Q: What does r2SCAN+rVV10 give for In(101)/HfSiO4(100) (zircon type) (remark: this method failed a lab check: a work of adhesion's change between two substrates)?
A: The work of separation is 0.560 J/m², the work of adhesion (at most twice the metal's surface energy) is 0.558 J/m² and the contact angle is 85.5 degrees.

Q: What does r2SCAN+rVV10 give for Pna21 MgGeN2(100) on Fm-3m NaH(100)?
A: The work of separation is 1.09 J/m², the shortest distance across is 1.61 Å and the interface dipole is 2.11 eV.